crystal  symmetry  theory  remark  net magnetic moment [μB per formula unit]
orthorhombic La₄Mn₃AlSi₄B₁₂  C222  DFT (r2SCAN)  -  0.00
tetragonal AgBeCdInPo₄  I-4  DFT (r2SCAN)  -  0.00
orthorhombic Pd₂S  Cmcm  DFT (r2SCAN)  -  0.00
tetragonal BaY₂PdO₅  P4/mbm  r²SCAN+rVV10  -  0.00
tetragonal Ag₂CoSiO₄  I-42m  N12  another spin order may be lower  3.02
BiAl2Te4  P4/nnc  r²SCAN+rVV10  -  0.00
tetragonal CaCeV₂O₈  I-4m2  r²SCAN+rVV10  -  0.00
rhombohedral SrVF₆  R-3m  DFT (PBEsol)  another spin order may be lower  1.00
Mo2(SO4)3  R-3  DFT (r2SCAN)  -  0.00
monoclinic Sr₂V₃O₉  Cc  PBE+U  other calculations of this phase find no net moment  0.99
monoclinic RbNaAl₂H₄  P2₁/m  DFT (r2SCAN)  -  0.00
tetragonal Tl(CN)₂  I4₁/a  DFT (r2SCAN)  -  0.00